Computed values

ScTaO4 [P21/c] | GW (G0W0 from r2SCAN) | computed energy gap 4.56 eV